DFT results

Within r2SCAN+rVV10, the (21-34) surface of Ho$_{3}$ScO$_{6}$ [R-3] is found to have a surface energy per unit area of 1.61 J m-2. Rb$_{2}$VCl$_{3}$F [Immm] was studied in r2SCAN+U+rVV10, where its calculated energy gap equals 2.84 eV. The (150) surface of SnSiSe3 [Cc] was studied in r2SCAN+rVV10, where its surface energy per unit area equals 0.20 J m-2. TiPdZnAl [F-43m] was studied in SevenNet-l3i5 (machine-learned potential), where its formation energy per atom equals -0.49 eV/atom. Ti2NbPt9 [P4/mmm] was studied in r²SCAN, where its 3d-projected electron count per Ti site in the occupied bands equals 2.7, its E$_{F}$-referenced center of mass of the occupied Ti 3d partial DOS equals -3.54 eV, its 4d-projected electron count per Nb site in the occupied bands equals 4.1, its E$_{F}$-referenced center of mass of the occupied Nb 4d partial DOS equals -4.24 eV, its 5d-projected electron count per Pt site in the occupied bands equals 8.9 and its E$_{F}$-referenced center of mass of the occupied Pt 5d partial DOS equals -4.35 eV. Within r²SCAN, LaTaN2O [Ima2] is found to have a formation energy per atom of -2.21 eV/atom. Ta$_{7}$Mo$_{5}$ [Cmmm] was studied in r²SCAN, where its 5d-projected electron count per Ta site in the occupied bands equals 4.0, its E$_{F}$-referenced center of mass of the occupied Ta 5d partial DOS equals -1.95 eV, its 4d-projected electron count per Mo site in the occupied bands equals 5.3 and its E$_{F}$-referenced center of mass of the occupied Mo 4d partial DOS equals -2.17 eV. Within r²SCAN, Ca$_{2}$Ag$_{3}$Zn$_{4}$ [Fmmm] is found to have a calcium 3d density of states at the Fermi energy per eV per calcium atom of 0.51, a silver 4d density of states at the Fermi energy per eV per silver atom of 0.043 and a zinc 3d density of states at the Fermi energy per eV per zinc atom of 0.006. Within rSCAN, CsLaTi2O6 [P4/mmm] is found to have a calculated energy gap of 2.00 eV. NaNpTe$_{2}$O$_{8}$ [P-1] was studied in r2SCAN shifted to the HSE06 gap, where its long-wavelength refractive index equals 2.12, its high-frequency dielectric constant ε$_{∞}$ equals 4.50, its optical constant n at 589 nm equals 2.27, its optical anisotropy Δn in the long-wavelength limit equals 0.396, its optical birefringence at 589 nm equals 0.534 and its direct optical absorption onset E$_{onset}$ at 1 μm⁻¹ equals 2.44 eV. Within r2SCAN with HSE06 band edges, ScAs on InAlP2(110) (remark: this method failed a lab check: a barrier's change between two contacts on one III–V crystal; this method failed a lab check: a barrier's change between two nitrides or other such compounds on Si or Ge) is found to have an n-type SBH of 1.04 eV and a p-type SBH of 1.20 eV. Co$_{2}$SbAsS$_{2}$ [P2$_{1}$] ([001] axis strained uniaxially by +3%) was studied in PBEsol, where its strain energy per atom equals 11.96 meV atom⁻¹ and its applied uniaxial stress (σ > 0 for tension) equals 8.311 GPa. Within r2SCAN shifted to the HSE06 gap, Ag$_{3}$OF$_{2}$ [C2/m] is found to have a RI at 589 nm (49° from the c axis) of 3.07, an index of refraction along b at a wavelength of 589 nm of 2.63 and a 589 nm refractive index along an indicatrix axis inclined at 27° to a of 2.21. Within HSE06, Mg2Cd2Te3Se [C2] is found to have a calculated energy gap of 2.32 eV. SrCu$_{2}$(BO$_{3}$)$_{2}$ [I4/mcm] was studied in r²SCAN, where its percentage change in lattice constant a for a volume change of 1% equals 0.09 and its percent c-axis strain at 1% volumetric strain equals 0.81. FeCrF$_{6}$ [R-3] was studied in r2SCAN+U, where its √⟨u_c²⟩ of Fe at 298 K equals 0.068 Å, its u$_{rms}$ of Fe perpendicular to c at 298 K equals 0.072 Å, its √⟨u_c²⟩ of Cr at 298 K equals 0.066 Å, its u$_{rms}$ of Cr perpendicular to c at 298 K equals 0.069 Å, its √⟨u_c²⟩ of F at 298 K equals 0.103 Å and its u$_{rms}$ of F perpendicular to c at 298 K equals 0.098 Å. Within HSE06, Ag$_{2}$CuO$_{2}$ [Immm] is found to have a calculated smallest direct gap of 0.29 eV. Within r2SCAN+rVV10 shifted to the HSE06 gap, C$_{12}$H$_{18}$Cl$_{4}$N$_{2}$OZn [P-1] is found to have a 589 nm refractive index along an indicatrix axis inclined at 20° to a of 1.60, a RI at 589 nm (15° from the c axis) of 1.82 and a refractive index at 589 nm in a direction 26° from the b axis of 1.83. Sr6Bi2O11 [P1] was studied in r²SCAN, where its high-frequency dielectric constant ε$_{∞}$ equals 3.85, its ionic dielectric constant equals 9.06, its index of refraction equals 1.96, its optical anisotropy Δn equals 0.044, its reflectance in the transparent region below the gap equals 0.105 and its electronic dipole polarizability equals 36.0 Å³ per formula unit. NiWO4 [P2/c] was studied in TASK (remark: not the ground state), where its calculated widest gap in the density of states around E$_{F}$ equals 1.358 eV and its calculated HOMO-LUMO gap equals 1.358 eV. Experimentally, it has a band gap of 2.97 eV (wolframite). CuPdO2 [Pmna] was studied in r2SCAN+U, where its energy above hull (E$_{hull}$) equals 0.0 meV atom⁻¹ and its D$_{calc}$ equals 7.23 g/cm3. KB$_{21}$H$_{18}$ [C2] was studied in r²SCAN, where its elastic stiffness constant C$_{44}$ equals 3.3 GPa, its elastic stiffness constant C$_{55}$ equals 3.1 GPa, its elastic stiffness constant C$_{66}$ equals 5.2 GPa, its elastic stiffness constant C$_{15}$ equals 0.2 GPa, its elastic stiffness constant C$_{25}$ equals 0.8 GPa and its elastic stiffness constant C$_{35}$ equals 2.3 GPa. Ni4Pt3 [I4/mmm] was studied in r2SCAN + SOC, where its MAE per unit volume equals -0.71 MJ/m³, its magnetocrystalline anisotropy energy equals -0.099 meV per magnetic atom and its spin magnetization equals 0.51 T. Within SevenNet-l3i5 (machine-learned potential), Cd$_{6}$Au [R-3] is found to have an arithmetic mean of the Voigt and Reuss shear moduli of 7.51 GPa, a Young's modulus (Voigt–Reuss–Hill average) of 21.41 GPa, an elastic stiffness c11 of 85.31 GPa, an elastic stiffness c12 of 61.40 GPa, an elastic stiffness c13 of 41.17 GPa and an elastic stiffness c33 of 40.76 GPa. Li$_{2}$Mn$_{2}$Cl$_{7}$ [C2/m] was studied in r2SCAN+U+rVV10, where its electron density-of-states effective mass equals 1.2 mₑ, its effective density of states in the conduction band at 300 K equals 3.2e+19 cm⁻³, its separation between the lowest conduction band and the next one of the same spin equals 0.02 eV, its effective mass of holes equals 1.6 mₑ, its hole density-of-states effective mass equals 2.7 mₑ and its N$_{v}$ at 300 K equals 1.1e+20 cm⁻³. Y$_{3}$Ni$_{4}$P$_{4}$ [Immm] was studied in r²SCAN, where its cell volume per atom equals 15.4 Å3/atom. HfNb$_{3}$C$_{4}$ [Cmmm] was studied in PBEsol, where its bulk elastic modulus equals 303 GPa. Within r2SCAN+rVV10, Rb$_{3}$Er$_{3}$PuS$_{8}$ [R-3m] is found to have a hole eff. mass (ab plane) of 1.3 mₑ and a hole effective mass along the c axis of 11 mₑ. Within r²SCAN, Au$_{6}$Ge$_{2}$Sb [C2/m] is found to have a hyperbolic bandwidth of 0.00 eV and an average interband contribution to Im(ε) in the 800–2500 nm range of 72. Within r²SCAN, Sr$_{3}$Mg$_{7}$Ag$_{2}$ [R-3m] (remark: metallic, and in good metals electrons carry most of the heat) is found to have a K/μ of 1.91, a longitudinal wave velocity of 4.12 km/s, a shear-wave speed c$_{s}$ of 2.29 km/s, a Debye-averaged speed of sound of 2.55 km/s, a θ$_{Debye}$ of 250 K and a minimum lattice thermal conductivity κ$_{min}$ of 0.53 W m⁻¹ K⁻¹. Within r²SCAN, Ca$_{2}$Pd$_{4}$Zn$_{5}$ [Fmmm] is found to have an absorptive part of the interband relative permittivity at 0.5 eV of 75, an absorptive part of the interband relative permittivity at 0.75 eV of 47, an absorptive part of the interband relative permittivity at 1 eV of 52, an absorptive part of the interband relative permittivity at 1.25 eV of 33, an absorptive part of the interband relative permittivity at 1.5 eV of 22 and an absorptive part of the interband relative permittivity at 2 eV of 11. TiTaRuAl$_{5}$ [P4/mmm] was studied in optB88-vdW, where its density of states N(E) averaged over approximately E$_{F}$ ± 0.2 eV equals 0.666 states/eV per atom.